First-principles data

Task: estimate the r2SCAN result for YScAg (space group I4mm).
Answer: net magnetic moment 0.50 μB/atom

Task: estimate the r²SCAN+rVV10 result for La₂GdSb₃ (space group P-3m1).
Answer: net magnetic moment 1.17 μB/atom

Task: estimate the r2SCAN result for WMo₂O₈ (space group P-3m1).
Answer: net magnetic moment 0.00 μB/atom

Task: estimate the PBEsol result for the (010) TaRu₃Co₂Al₄ surface (space group Amm2) (slab thickness = 8.4 Å).
Answer: net magnetic moment 0.02 μB/atom

Task: estimate the r2SCAN result for RbAgRhF₆ (space group P312).
Answer: net magnetic moment 0.11 μB/atom

Task: estimate the r2SCAN result for MgPtNpO₆ (space group P-31c).
Answer: net magnetic moment 0.11 μB/atom

Q: What does r2SCAN give for NiPd12Pt3 (space group P4/mmm)?
A: The net magnetic moment is 0.42 μB/atom.

Task: estimate the r2SCAN result for KSrSb (space group F-43m).
Answer: net magnetic moment 0.00 μB/atom

Q: What does r²SCAN+rVV10 give for Na₃RuBr₇ (space group Cm)?
A: The net magnetic moment is 0.00 μB/atom.

Q: What does r2SCAN give for MnFe₂Co₃ (space group P4/mmm)?
A: The net magnetic moment is 2.33 μB/atom.

Task: estimate the HSE06 result for Cs2KCuF6 (space group Fm-3m) (-0.8% biaxial strain in the (111) plane).
Answer: net magnetic moment 0.20 μB/atom

Task: estimate the r2SCAN result for Ca₂LaSn (space group P4/mmm).
Answer: net magnetic moment 0.00 μB/atom

Q: What does r2SCAN give for 2H-silver nickelate (space group P6₃/mmc)?
A: The net magnetic moment is 0.25 μB/atom.

Task: estimate the r²SCAN+rVV10 result for Zr₂CO₂ (space group P-3m1).
Answer: net magnetic moment 0.00 μB/atom

Q: What does r2SCAN give for Ta₄Si (space group Cmcm)?
A: The net magnetic moment is 0.00 μB/atom.

Q: What does PBEsol give for NiZnSi (space group Imma) (using the NiZnGa cell parameters)?
A: The net magnetic moment is 0.00 μB/atom.

Task: estimate the r2SCAN result for Zr2Se (space group Pnnm).
Answer: net magnetic moment 0.00 μB/atom

Q: What does r²SCAN+U give for HgNi₆O₇ (space group P-3m1)?
A: The net magnetic moment is 0.00 μB/atom.

Q: What does HSE06+D3 give for BiSb₇Te₁₂ (space group C2/m)?
A: The net magnetic moment is 0.00 μB/atom.

Task: estimate the r²SCAN+U result for Mg₂MnTaO₆ (space group P2₁/m).
Answer: net magnetic moment 0.00 μB/atom

Task: estimate the LDA result for an atomically thin sheet of VSnS₄ (space group C2/m) (thickness of 2 layers).
Answer: net magnetic moment 0.11 μB/atom

Q: What does r2SCAN give for In₂IrO₆ (space group P4₂/mnm)?
A: The net magnetic moment is 0.00 μB/atom.

Task: estimate the r2SCAN result for silver thioarsenate (space group I-42m).
Answer: net magnetic moment 0.00 μB/atom

Q: What does r2SCAN give for BiNbO4 (space group P3)?
A: The net magnetic moment is 0.00 μB/atom.